1. La2Te4O11 (space group #15): hybrid DFT (HSE06) theoretical direct gap Eg^dir 4.87 eV, theoretical band gap with SOC 4.67 eV
2. Rb2TeF7 (space group #15): hybrid DFT (HSE06) theoretical direct gap Eg^dir 1.70 eV, theoretical band gap with SOC 1.58 eV
3. MnCrWO6 (space group #2): hybrid DFT (HSE06) theoretical direct gap Eg^dir 2.37 eV, theoretical band gap with SOC 2.21 eV
4. NaInGa2I4 (space group #10): r²SCAN+rVV10 theoretical direct gap Eg^dir 1.23 eV, theoretical band gap with SOC 1.17 eV
5. zinc-blende ZnPo: HSE06+D3 theoretical direct gap Eg^dir 0.62 eV, theoretical band gap with SOC 0.00 eV, crystal density 7.50 g/cm3, E_hull (compound itself excluded from the hull) -255 meV/atom; vs experiment: density = 7.2 g/cm³ (sphalerite)
6. Co3P6O20 (space group C2221): hybrid DFT (HSE06) theoretical direct gap Eg^dir 1.56 eV
7. CoAsO4 (space group #12): hybrid DFT (HSE06) theoretical direct gap Eg^dir 4.57 eV, theoretical band gap with SOC 4.22 eV
8. Li7NpO6 (space group R3): hybrid DFT (HSE06) theoretical direct gap Eg^dir 3.31 eV